Computed values

- Pb2VTcO6 (No. 125): r2SCAN linear response Weiss temperature from linear-response exchange parameters -755 K, T_N^MFA (linear response) 1011 K
- gamma′-Fe3PdN, transition: Curie: PBE linear response Weiss temperature from linear-response exchange parameters 1230 K, magnon bandwidth from linear-response theory 343 meV
- Ba2HfReO6 (No. 123), transition: Néel: r2SCAN linear response Weiss temperature from linear-response exchange parameters -1097 K, magnon bandwidth from linear-response theory 269 meV, linear-response magnon speed 119.7 km/s
- BaMnCuAs2 (No. 119), transition: Curie: PBE linear response Weiss temperature from linear-response exchange parameters 25 K
- LuMn2B2 (I4/mmm), transition: Néel: PBE linear response Weiss temperature from linear-response exchange parameters -209 K, magnon bandwidth from linear-response theory 391 meV
- K3Mn2P2F (P4/nmm), transition: Néel: r2SCAN linear response Weiss temperature from linear-response exchange parameters -2440 K, magnon bandwidth from linear-response theory 149 meV, linear-response magnon speed 41.6 km/s
- LiMnAs (No. 129): r2SCAN linear response Weiss temperature from linear-response exchange parameters -2201 K
- Rb2Mn3S4 (P1), transition: Curie: r2SCAN+U linear response Weiss temperature from linear-response exchange parameters -1317 K
- La2Mn2GaGe3 (No. 119), transition: Curie: PBE linear response Weiss temperature from linear-response exchange parameters 1035 K
- platinum manganese (No. 123), transition: Néel: PBE linear response Weiss temperature from linear-response exchange parameters -901 K, magnon bandwidth from linear-response theory 230 meV, linear-response magnon speed 51.6 km/s
- VPSe3 (P312): r2SCAN linear response Weiss temperature from linear-response exchange parameters -593 K
- RbCoO2 (No. 40), transition: Néel: r2SCAN linear response Weiss temperature from linear-response exchange parameters -658 K, magnon bandwidth from linear-response theory 130 meV, linear-response magnon speed 47.2 km/s